DFT results

* Cr4Zn2CAs (P-3m1): HSE06 hybrid DFT (remark: another spin order may be lower) total spin moment per formula unit 14.47 μB
* NbMoF$_{6}$ (Fm$\bar{3}$m, no. 225): r2SCAN meta-GGA total magnetic moment 1.00 μB/formula unit
* Mg14Ga2O17 (Fmm2): r2SCAN+U magnetic moment per formula unit 0.00 μB
* CdTaAsO6 (P312): r2SCAN+rVV10 net magnetic moment per formula unit 0.00 μB
* Cu2Cd3Se4 (P-4m2): r2SCAN+rVV10 total spin moment 0.00 μB per formula unit
* Fe3GaSb2 (P6/mmm): HSE06 hybrid DFT magnetic moment 0.00 μB per formula unit
* Sr4AgAsSeS2 (P63/mmc): HSE06 hybrid DFT total spin moment 0.00 μB per formula unit
* CsScHf3Se8 (P-3m1): r2SCAN+rVV10 magnetic moment 0.00 μB per formula unit
* AgCo2O4 (C2/m): r2SCAN+U total spin moment 0.00 μB/formula unit
* YPdSn (Pnma, no. 62): r2SCAN meta-GGA net magnetic moment per formula unit 0.00 μB
* Cu$_{3}$HgMnSbO$_{6}$ (P1, no. 1): r2SCAN+U net moment 0.00 μB per formula unit
* Co$_{13}$Pt$_{3}$ (P$\bar{6}$m2, no. 187): r2SCAN meta-GGA magnetic moment 25.66 μB per formula unit
* Co$_{5}$Ni$_{7}$ (Cmmm, no. 65): r2SCAN meta-GGA net moment 14.13 μB per formula unit
* MnPSe3 (R-3): HSE06 hybrid DFT net magnetic moment 0.00 μB per formula unit
* KCdP (P$\bar{6}$m2, no. 187): HSEsol net magnetic moment 0.00 μB per formula unit
* Ge$_{3}$SiTe$_{5}$ (P$\bar{3}$, no. 147): r2SCAN meta-GGA net magnetic moment 0.00 μB per formula unit